DFT results

We ran DFT (r2SCAN) on intermetallic NbRh₅Ga₄ (P4/mmm) and found that its G-modulus is 95.7 GPa, its Young's modulus of elasticity is 251 GPa, its Poisson's ratio ν is 0.31, its ρ is 10.6 g/cm^3, its bulk modulus is 220 GPa and its elastic anisotropy (universal index) is 0.05.

When the strontium palladium phosphide Sr₂Pd₄P₃ (I4̄m2) is calculated with DFT (r2SCAN), the elastic constant C11 is 158 GPa, the elastic constant C12 is 79.6 GPa, the elastic constant C13 is 73.3 GPa, the elastic constant C33 is 180 GPa, the elastic constant C44 is 41.4 GPa and the elastic constant C66 is 39.8 GPa.

We ran r2SCAN+rVV10 on TaSeBr (C2/m) and found that its PDOS(EF) of tantalum 5d orbitals per eV per atom of Ta is 0.68, its PDOS(EF) of selenium 4p orbitals per eV per atom of Se is 0.12 and its PDOS(EF) of bromine 4p orbitals per eV per atom of Br is 0.075.

When Cd2Be4Se3Te3 (P3m1) (+1.6% biaxial strain in the (0001) plane) is calculated with DFT (r2SCAN), the strain-induced change in total energy is 3.785 meV per atom and the mean biaxial stress (tension positive) is 1.649 GPa.

When NaCl-type SnSb is calculated with r2SCAN+rVV10, the G-modulus is 33.4 GPa, the Young's modulus of elasticity is 84.9 GPa, the Poisson's ratio ν is 0.27, the ρ is 7.02 g/cm^3, the bulk modulus is 61.3 GPa and the elastic anisotropy (universal index) is 1.4. When SnSb (Fm-3m) is measured, the density is 6.94 g/cm³ (B1).

We ran DFT (r2SCAN) on the (101) surface of beta-Sn (I41/amd) (ending in Sn over Sn) and found that its surface energy σ is 0.46 J m-2. Measurements on Sn (I41/amd) find a mean surface energy of 0.685 J/m² (in Sn vapour, wire stretching).

We ran DFT (r2SCAN) on intermetallic Y₄Mg₅Zr (P4/mmm) and found that its Mg–Zr nearest-neighbor distance is 3.12 angstrom and its Y–Mg nearest-neighbor distance is 3.27 angstrom.

When C₂₄H₂₂N₂O₂₂V₂ (P1̄) is calculated with r2SCAN+rVV10, the enthalpy of formation is -0.80 eV atom⁻¹.